Task: estimate the r2SCAN meta-GGA result for the 151Eu Mössbauer spectrum of Eu3(BH4)3(BO3) [Cmc21].
Answer: mean isomer shift δ with respect to EuF$_3$ -13.9 mm/s